Simulation summary

Task: estimate the DFT (r2SCAN) result for Ru5MoNb2B2 in P4/mbm, tetragonal.
Answer: convex hull distance ΔE_hull 1 meV per atom, E_coh per atom 6.66 eV per atom, total DOS at the Fermi energy 0.28 per eV per atom, bare Sommerfeld coefficient 6.6 mJ/(mol K²) and density ρ 10.27 g/cm³

Q: What does DFT (r2SCAN) give for Sn6RhSc2 in Cmmm, orthorhombic?
A: The convex hull distance ΔE_hull is 25 meV per atom, the E_coh per atom is 4.11 eV per atom, the total DOS at the Fermi energy is 0.48 per eV per atom, the bare Sommerfeld coefficient is 10.17 mJ/(mol K²), the density ρ is 7.29 g/cm³ and the spin-orbit-corrected formation energy per atom is -0.433 eV per atom.

Task: estimate the DFT (r2SCAN) result for In4AgPt3Sr2 in P-4m2, tetragonal.
Answer: convex hull distance ΔE_hull 40 meV per atom, E_coh per atom 4.00 eV per atom, total DOS at the Fermi energy 0.47 per eV per atom, bare Sommerfeld coefficient 11.1 mJ/(mol K²), density ρ 9.25 g/cm³ and spin-orbit-corrected formation energy per atom -0.673 eV per atom

Task: estimate the DFT (r2SCAN) result for SnPd2Zr2 in P4/mbm, tetragonal.
Answer: convex hull distance ΔE_hull 64 meV per atom, E_coh per atom 5.29 eV per atom, total DOS at the Fermi energy 0.50 per eV per atom, bare Sommerfeld coefficient 5.90 mJ/(mol K²), density ρ 8.84 g/cm³ and spin-orbit-corrected formation energy per atom -0.724 eV per atom